Simulation summary

At the r2SCAN+rVV10 level, PtGeSe in Pca21 shows a unit cell volume of 220.8 Å³, a number of formula units Z of 4 and a volume per atom of 18.40 Å³. At the r2SCAN+U level, InVF3 in P63mc shows a unit-cell volume of 182.2 Å³ and a number of formula units Z of 2. According to DFT (PBEsol), Be₂ZnCdSe₄ in No. 6 has a unit cell volume of 164.8 Å³, a number of formula units Z of 1 and a volume per atom of 20.59 Å³. At the vdW-DF2 level, CsLaS2 in R-3m shows a cell volume V (hexagonal axes) of 417.7 Å³, a number of formula units Z of 3 and a volume per atom of 34.81 Å³. At the DFT (PBEsol) level, strontium yttrium ruthenate in No. 12 shows a volume of the unit cell of 270.1 Å³ and a number of formula units Z of 2. According to r2SCAN+rVV10, ScInSeBr₂ in No. 62 has a unit cell volume (Z = 4) of 562.2 Å³ and a volume per atom of 28.11 Å³. According to r2SCAN+U+rVV10, TlAuVCl₆ in No. 1 has a volume of the unit cell of 237.9 Å³ and a number of atoms in the cell of 9. At the HSE12s level, ordered Na₂AuP₀.₅Sb₀.₅ in No. 38 shows a conventional cell volume (16 atoms) of 383.8 Å³. According to HSE06+D3(BJ), Hf₂TiSe₃S₃ in No. 1 has a unit cell volume of 193.1 Å³ and a number of formula units Z of 1. At the DFT (PBEsol) level, Ta5VSn6 in C2/m shows a unit cell volume of 530.2 Å³ and a number of formula units Z of 2. According to DFT (r2SCAN), Zr4GaSn in P4/mcc has a cell volume of 259.8 Å³ and a number of formula units Z of 2. At the DFT (r2SCAN) level, Ta₃Nb₂B₆ in No. 65 shows a volume of the unit cell (22 atoms) of 235.4 Å³. According to r2SCAN+rVV10, SiPN₃ in No. 31 has a unit cell volume (Z = 4) of 221.0 Å³. According to DFT (r2SCAN), RuRhGaSi in F-43m has a cell volume V of 207.5 Å³ and a number of atoms in the cell of 16. According to PET-OMAD-S (machine-learned potential), ordered AlAs₀.₅Sb₀.₅ in No. 156 has a conventional cell volume (4 atoms) of 103.6 Å³ and a volume per atom of 25.90 Å³. At the DFT (LDA) level, BiInO₂Se in No. 107 shows a unit cell volume of 168.5 Å³ and a number of formula units Z of 2.